First-principles data

At the DFT-r2SCAN level, Ti1 V5 in P-1, triclinic shows a Vzz at the Ti nucleus of 6.81 ×10²¹ V/m², a ηQ(Ti) of 0.07, a Ti quadrupolar coupling magnitude of 40.6 MHz and a position of the highest-frequency peak in the titanium NQR spectrum of 8.71 MHz.
At the DFT-r2SCAN level, Al7 Ca2 Cu1 in P-4m2, tetragonal shows a Vzz at the Ca nucleus of 0.95 ×10²¹ V/m², a ηQ(Ca) of 0.49, a Ca quadrupolar coupling magnitude of 0.934 MHz, a position of the highest-frequency peak in the calcium NQR spectrum of 0.195 MHz, a Vzz at the Cu nucleus of -1.66 ×10²¹ V/m² and a ηQ(Cu) of 0.00.
According to r²SCAN+rVV10, Ca1 Sb4 Te7 in P-3m1, trigonal has a Vzz at the Ca nucleus of -0.62 ×10²¹ V/m², a ηQ(Ca) of 0.00, a Ca quadrupolar coupling magnitude of 0.612 MHz and a position of the highest-frequency peak in the calcium NQR spectrum of 0.131 MHz.
According to DFT-r2SCAN, Ge1 Sn1 Sr1 in P3m1, trigonal has a Vzz at the Sr nucleus of 2.17 ×10²¹ V/m², a ηQ(Sr) of 0.00, a Sr quadrupolar coupling magnitude of 16.0 MHz, a position of the highest-frequency peak in the strontium NQR spectrum of 2.67 MHz, a Vzz at the Sn nucleus of -11.4 ×10²¹ V/m² and a ηQ(Sn) of 0.00.
At the DFT-r2SCAN level, Ge2 Mn6 Sc1 Sn4 in P6/mmm, hexagonal shows a Vzz at the Sc nucleus of -1.88 ×10²¹ V/m², a ηQ(Sc) of 0.11, a Sc quadrupolar coupling magnitude of 10.0 MHz, a position of the highest-frequency peak in the scandium NQR spectrum of 2.15 MHz, a Vzz at the Mn nucleus of -4.76 ×10²¹ V/m² and a ηQ(Mn) of 0.71.
At the DFT-r2SCAN level, As1 B1 Ca1 F10 in Pnma, orthorhombic shows a Vzz at the Ca nucleus of 1.55 ×10²¹ V/m², a ηQ(Ca) of 0.64, a Ca quadrupolar coupling magnitude of 1.53 MHz, a position of the highest-frequency peak in the calcium NQR spectrum of 0.313 MHz, a Vzz at the B nucleus of -0.063 ×10²¹ V/m² and a ηQ(B) of 0.48.
At the DFT-r2SCAN level, O7 Rb2 Tl4 in P-31m, trigonal shows a Vzz at the Rb nucleus of -6.73 ×10²¹ V/m², a ηQ(Rb) of 0.00, a Rb quadrupolar coupling magnitude of 21.7 MHz and a position of the highest-frequency peak in the rubidium NQR spectrum of 10.9 MHz.
According to DFT-r2SCAN, Ag3 Ni1 Sc4 in P4/mmm, tetragonal has a Vzz at the Ni nucleus of 0.53 ×10²¹ V/m², a ηQ(Ni) of 0.00, a Ni quadrupolar coupling magnitude of 2.08 MHz and a position of the highest-frequency peak in the nickel NQR spectrum of 1.04 MHz.
According to DFT-r2SCAN, O6 Pt1 Sr2 Zn1 in C2/m, monoclinic has a Vzz at the Sr nucleus of -2.97 ×10²¹ V/m², a ηQ(Sr) of 0.63, a Sr quadrupolar coupling magnitude of 21.9 MHz, a position of the highest-frequency peak in the strontium NQR spectrum of 3.53 MHz, a Vzz at the Zn nucleus of -0.72 ×10²¹ V/m² and a ηQ(Zn) of 0.85.
According to DFT-r2SCAN, Mo1 Si4 Ti1 in C2/m, monoclinic has a Vzz at the Ti nucleus of 2.23 ×10²¹ V/m², a ηQ(Ti) of 0.35, a Ti quadrupolar coupling magnitude of 13.3 MHz, a position of the highest-frequency peak in the titanium NQR spectrum of 2.82 MHz, a Vzz at the Mo nucleus of -2.63 ×10²¹ V/m² and a ηQ(Mo) of 0.82.
At the r²SCAN+rVV10 level, Pb1 Rb1 Sb1 in P6_3mc, hexagonal shows a Vzz at the Rb nucleus of -1.89 ×10²¹ V/m², a ηQ(Rb) of 0.00, a Rb quadrupolar coupling magnitude of 6.09 MHz, a position of the highest-frequency peak in the rubidium NQR spectrum of 3.04 MHz, a Vzz at the Pb nucleus of -19.3 ×10²¹ V/m² and a ηQ(Pb) of 0.00.
According to DFT-r2SCAN, Ag1 In1 Sc2 in P4/mmm, tetragonal has a Vzz at the Sc nucleus of -0.24 ×10²¹ V/m², a ηQ(Sc) of 0.26, a Sc quadrupolar coupling magnitude of 1.28 MHz, a position of the highest-frequency peak in the scandium NQR spectrum of 0.273 MHz, a Vzz at the Ag nucleus of -1.72 ×10²¹ V/m² and a ηQ(Ag) of 0.00.
At the DFT-r2SCAN level, Ni1 S4 Ta1 V1 in Imma, orthorhombic shows a Vzz at the Ni nucleus of -4.34 ×10²¹ V/m², a ηQ(Ni) of 0.51, a Ni quadrupolar coupling magnitude of 17.0 MHz, a position of the highest-frequency peak in the nickel NQR spectrum of 8.86 MHz, a Vzz at the Ta nucleus of 9.86 ×10²¹ V/m² and a ηQ(Ta) of 0.01.
According to r²SCAN+rVV10, K2 Se4 Tl1 V1 in I-42m, tetragonal has a Vzz at the V nucleus of -2.88 ×10²¹ V/m², a ηQ(V) of 0.00, a V quadrupolar coupling magnitude of 3.62 MHz, a position of the highest-frequency peak in the vanadium NQR spectrum of 0.777 MHz, a Vzz at the Se nucleus of 7.03 ×10²¹ V/m² and a ηQ(Se) of 0.57.
According to DFT-r2SCAN, Ac2 Co1 Fe3 Si4 in P-4m2, tetragonal has a Vzz at the Ac nucleus of -23.0 ×10²¹ V/m², a ηQ(Ac) of 0.10, a Vzz at the Co nucleus of 1.07 ×10²¹ V/m², a ηQ(Co) of 0.75, a Co quadrupolar coupling magnitude of 10.9 MHz and a position of the highest-frequency peak in the cobalt NQR spectrum of 2.19 MHz.
At the DFT-r2SCAN level, Au1 Ca4 Pd3 in P4/mmm, tetragonal shows a Vzz at the Ca nucleus of -0.26 ×10²¹ V/m², a ηQ(Ca) of 0.80, a Ca quadrupolar coupling magnitude of 0.260 MHz and a position of the highest-frequency peak in the calcium NQR spectrum of 0.052 MHz.